r2SCAN run on Mo2RhNi (space group Pmmm) finished: phonon-limited resistivity at 300 K = 18.3 μΩ cm
r2SCAN+U run on Sr3PbNiO6 (space group R-3c) finished: mean phonon frequency (Sr) = 143 cm-1, mean phonon frequency (Pb) = 136 cm-1, mean phonon frequency (Ni) = 236 cm-1, mean phonon frequency (O) = 357 cm-1
r2SCAN+U run on ilmenite NiTiO3 (remark: without scattering by spins) finished: lattice thermal conductivity along a at 300 K by the Boltzmann equation in r2SCAN+U = 12.00 W/(m K), lattice thermal conductivity along b at 300 K by the Boltzmann equation in r2SCAN+U = 12.00 W/(m K), lattice thermal conductivity along c at 300 K by the Boltzmann equation in r2SCAN+U = 12.57 W/(m K), lattice thermal conductivity in its best direction at 300 K by the Boltzmann equation in r2SCAN+U = 12.57 W/(m K), mean lattice thermal conductivity with one isotope of each element at 300 K by the Boltzmann equation in r2SCAN+U = 12.32 W/(m K)
r2SCAN+rVV10 run on LiPtSbS3 (space group P212121), (031) facet finished: surface energy = 0.54 J/m2
r2SCAN+rVV10 run on BiScO4 (space group I41md) finished: density = 6.85 g/cm³, energy above competing phases = 40 meV/atom, cohesive energy = 5.21 eV/atom
r2SCAN run on Pb3GeO8 (space group P2), ε_biax = -4.5% in the (001) plane, all other strains zero finished: calculated smallest direct gap = 0.469 eV
r2SCAN run on ordered In0.8Ga0.2Sb (space group I-4) finished: formation energy = -0.24 eV/atom
r2SCAN run on Cu3TaTeS3 (space group R3m), at 300 K finished: frequency below which heat is carried in 100 nm grains (50%) = 46 cm-1, frequency below which heat is carried in 100 nm grains (90%) = 65 cm-1